When NiTi3C (space group No. 63) is calculated with r2SCAN, the bulk modulus K is 175 GPa.
We ran r2SCAN on SnBa2 (space group No. 62) and found that its bulk modulus K is 22 GPa.
When Ni3Mg2Si Laves phase is calculated with r2SCAN, the bulk modulus K is 140 GPa.
When Pt5Co (space group No. 123) is calculated with MACE-MPA-0 (machine-learned potential), the bulk modulus K is 256 GPa.
We ran r2SCAN on Al3Cr4Ti2C3 (space group No. 15) and found that its bulk modulus K is 157 GPa.
When FeMn (space group No. 59) is calculated with r2SCAN, the bulk modulus K is 120 GPa.
We ran r2SCAN on Cu2F5 (space group No. 15) and found that its bulk modulus K is 70 GPa.
We ran r2SCAN on Pd2Mn4Nb7 (space group No. 12) and found that its bulk modulus K is 160 GPa.
When Co2BaO3 (space group No. 65) is calculated with PET-OMat-S (machine-learned potential), the bulk modulus K is 84 GPa.
When ordered Hg0.5Zn0.5Se (space group No. 31) is calculated with r2SCAN+rVV10, the bulk modulus K is 59 GPa.
We ran r2SCAN on PtMg2 (space group No. 140) and found that its bulk modulus K is 76 GPa.
When AlTlMgSeTe3 (space group No. 1) is calculated with PBEsol, the bulk modulus K is 27 GPa.
When CsGeSb (space group No. 156) is calculated with PET-MAD-S 1.6+D3(BJ) (machine-learned potential), the bulk modulus K is 25 GPa.
When SnBeLiPN4 (space group No. 82) is calculated with r2SCAN, the bulk modulus K is 165 GPa.
When Zn2Ag (space group No. 12) is calculated with r2SCAN, the bulk modulus K is 102 GPa.
When AlSiP (space group No. 156) is calculated with r2SCAN, the bulk modulus K is 91 GPa.
We ran r2SCAN+rVV10 on UCr3Na4O14 (space group No. 2) and found that its bulk modulus K is 29 GPa.
When URh2B2C (space group Fmmm) is calculated with PBEsol, the bulk modulus K is 244 GPa.
We ran r2SCAN+U on AuNiO2 (space group No. 194) and found that its bulk modulus K is 170 GPa.
We ran r2SCAN+U on NaY3FeOs3O14 (space group R-3m) and found that its bulk modulus K is 182 GPa.
When CaAl2O(BO3)2 (space group R32) is calculated with r2SCAN, the bulk modulus K is 101 GPa.
When FeMnGe (space group No. 164) is calculated with r2SCAN, the bulk modulus K is 96 GPa.
When Cu2La3Ge4 (space group No. 12) is calculated with r2SCAN, the bulk modulus K is 84 GPa.
When Ir3CoLa2P4 (space group No. 115) is calculated with r2SCAN, the bulk modulus K is 166 GPa.